BiAuS$_2$ in R$\bar{3}$m by r²SCAN → cell volume (hexagonal axes, Z = 3) 343.2 Å³, volume per atom 28.60 Å³
Ca2YSbO6 in R-3 by r²SCAN → cell volume (hexagonal axes) 401.7 Å³, number of formula units Z 3
KLaRu2Se6 in P4/mmm by SevenNet-l3i5 (machine-learned potential) → cell volume (Z = 1) 242.0 Å³
rocksalt VC by SevenNet-l3i5 (machine-learned potential) → cell volume (Z = 4) 72.06 Å³, volume per atom 9.008 Å³
InSc$_6$N$_7$ in R$\bar{3}$m by SevenNet-0 (machine-learned potential) → cell volume (hexagonal axes) 489.8 Å³, number of atoms in the cell 42, volume per atom 11.66 Å³
Ti$_2$NbSiC$_4$ in P3m1 by r²SCAN → cell volume (8 atoms) 101.2 Å³
wurtzite HgS by Stillinger-Weber (force field) → cell volume (4 atoms) 100.5 Å³, volume per atom 25.13 Å³
SrAl$_2$O$_7$B$_2$ in R$\bar{3}$c by r²SCAN → cell volume (hexagonal axes, Z = 6) 1004 Å³
ThK$_2$I$_2$Br$_4$ in C2/m by rev-vdW-DF2 → cell volume 768.0 Å³, number of formula units Z 2
Sn$_2$Mg$_2$P$_3$As in C2 by PET-MAD-S 1.6 (machine-learned potential) → cell volume (16 atoms) 413.0 Å³
TiMoSi2 in P21/m by optB88-vdW → cell volume 118.5 Å³, number of formula units Z 2, volume per atom 14.81 Å³
Co25Al4 in I-43m by r²SCAN → cell volume 647.9 Å³, number of atoms in the cell 58, volume per atom 11.17 Å³
Ta$_2$ON$_2$ in Pnma by r²SCAN → cell volume 243.2 Å³, number of formula units Z 4
NiMg$_2$N$_2$ in C2/m by PET-MAD-S 1.6 (machine-learned potential) → cell volume (Z = 4) 236.4 Å³, volume per atom 11.82 Å³
NaSbN2 in R-3m by PET-OMAD-S (machine-learned potential) → cell volume (hexagonal axes, Z = 3) 151.4 Å³, volume per atom 12.62 Å³
cubic BP by PET-MAD-S 1.6 (machine-learned potential) → cell volume 93.60 Å³, number of atoms in the cell 8
BiF$_3$ in P6$_3$/mmc by PBEsol → cell volume (8 atoms) 102.3 Å³, volume per atom 12.79 Å³
Li$_3$PS$_4$ in P$\bar{4}$3m by PBEsol → cell volume (8 atoms) 211.1 Å³
Ba3SeTe2 in Immm by rev-vdW-DF2 → cell volume 495.7 Å³, number of formula units Z 2
La3Ni in Pnma by revPBE → cell volume 501.8 Å³, number of formula units Z 4, volume per atom 31.36 Å³
CoMoMg in P4mm by r²SCAN → cell volume 388.3 Å³, number of formula units Z 8
Pb3ZnTe4 in R-3m by PBEsol → cell volume (hexagonal axes) 731.4 Å³, number of formula units Z 3, volume per atom 30.48 Å³
TiAg$_5$S$_4$ in P$\bar{1}$ by r2SCAN+rVV10 → cell volume 1501 Å³, number of formula units Z 8
SrC$_2$ in C2/m by rMS-RPBEl → cell volume 243.7 Å³, number of atoms in the cell 12
Zr$_3$NbO$_8$ in R$\bar{3}$m by SevenNet-0 (machine-learned potential) → cell volume (hexagonal axes) 403.2 Å³, number of formula units Z 3
CoCr in Pm$\bar{3}$m by r2SCAN-L (remark: doubtful) → cell volume (Z = 1) 22.81 Å³
Pd$_2$B in Fm$\bar{3}$m by r²SCAN → cell volume (Z = 4) 151.0 Å³, volume per atom 12.58 Å³
SnSi5 in I-4m2 by PET-OMAD-S (machine-learned potential) → cell volume (12 atoms) 265.3 Å³, volume per atom 22.11 Å³
C15H17AgN2O2S in P-1 by r2SCAN+rVV10 → cell volume 728.8 Å³, number of atoms in the cell 76
zincblende BeSe by PBEsol → cell volume (8 atoms) 134.9 Å³, volume per atom 16.87 Å³
Pb$_2$Si in Fm$\bar{3}$m by PET-OMAD-S (machine-learned potential) → cell volume 340.4 Å³, number of atoms in the cell 12
Mn8Co in I4/mmm by MEAM (force field) (remark: not the ground state) → cell volume 220.5 Å³, number of atoms in the cell 18